Formula; Space group; Case; Method; Remark; Result; expt.
triclinic Pr5Si2O8(SeO3)3F; No. 2; oxygen vacancy, Wyckoff position 2i (0.35, 0.69, 0.32), at the chemical potential limit that most favours the defect; r2SCAN with HSE06 band edges; further charges may be stable; "defect formation energy at the valence band maximum (q = +2) -2.80 eV; defect formation energy at the valence band maximum (q = +1) 1.09 eV; defect formation energy at the valence band maximum (q = 0) 4.29 eV"; -
orthorhombic Ti2O3; No. 71; -; r2SCAN+U; -; theoretical density 4.23 g/cc; Ti2O3 (hexagonal, R-3c): density = 4.6 g/cm³ (theoretical density)
Sr3LaWN5; P2/c; -; r2SCAN; -; theoretical smallest direct gap 1.95 eV; -
FeCo3; Pm-3m; -; r2SCAN; -; "modulus of rigidity 68 GPa; E 183 GPa"; -
monoclinic As2SeS2; No. 14; (110) facet, As termination above Se, from the bulk band edges; HSE06; -; surface ionisation energy 5.8 eV; -
monoclinic Cd2TcBr8; No. 12; -; r2SCAN+rVV10; -; total magnetic moment per atom 0.0 μB/atom; -
1L-YOBr/1L-Bi2Se3; -; -; r2SCAN+rVV10 with HSE06 band edges; this method failed a lab check: barrier for holes; VBM of the bottom layer relative to the top layer 1.71 eV; -
monoclinic Ba2Cu(OH)6; No. 14; -; r2SCAN and HSE06; -; maximum polar LO phonon wavenumber 3714 cm-1; -
rhombohedral Au2GaBi; No. 166; -; r2SCAN; -; "reflectance trough wavelength 420 nm; R_min at the reflectivity dip 70 %"; -
orthorhombic Mg9MnO10; No. 65; -; r2SCAN+U; -; ΔEf -2.9 eV atom⁻¹; -
Heusler TiCu2Al; -; +1.6% biaxial strain in (001), no Poisson relaxation; HSE06; -; "density of states N(E) averaged over approximately EF ± 0.2 eV 0.340 states/eV per atom; mean Fermi speed 6.418 10⁵ m/s; total energy per atom referenced to zero strain 6.053 meV per atom; mean in-plane stress σ∥ (positive = tensile) 4.269 GPa"; -
rhombohedral ordered AlP0.6As0.4; No. 160; +2.4% biaxial strain in (0001), no Poisson relaxation; rSCAN; -; theoretical band gap 1.8 eV; -
orthorhombic ordered InAs0.75P0.25; No. 25; phosphorus vacancy; DD-RSH-CAM; further charges may be stable; "transition level ε(+/3+) measured from the VBM 0.14 eV; transition level ε(+/3+) measured down from the CBM 0.56 eV; transition level ε(-/+) measured from the VBM 0.63 eV; transition level ε(-/+) measured down from the CBM 0.07 eV"; -
orthorhombic SrLa3Ir; No. 74; -; r2SCAN; -; "avg. Bader vol. (Sr) 29.9 Å3; avg. Bader vol. (La) 40.1 Å3; avg. Bader vol. (Ir) 41.0 Å3"; -
rhombohedral Ca4Pt3; No. 166; (10-11) facet, 8.3-Å-thick slab; HSE06; doubtful: it includes the strain energy of another functional's geometry; surface energy σ 0.8 J m⁻²; -
tetragonal Ca2AlO3F; No. 129; -; r2SCAN shifted to the HSE06 gap; -; "optical absorption edge at 1 μm⁻¹ (direct transitions only) 6.46 eV; theoretical absorption onset relative to the band gap 1.03 eV; optical absorption edge at 10 μm⁻¹ (direct transitions only) 7.29 eV; 589 nm absorption coefficient due to k-conserving transitions 0.00 per μm; theoretical maximum power conversion efficiency of a 0.5 μm thick solar cell from direct absorption 0.0 %"; -